Task: estimate the DFT-HSE06 result for the magnesium-magnesium pair (Mg_Sc–Mg_Sc) in bixbyite scandia.
Answer: binding energy (positive if they attract) (Fermi level at mid-gap) -0.35 eV, binding energy (positive if they attract) (Fermi level at the conduction band's bottom) -0.35 eV and binding energy (positive if they attract) (between neutral defects) 0.98 eV

Q: What does DFT-r2SCAN give for Tl2PdF8 [C2/m]?
A: The volume is 14.3 Å³ per atom.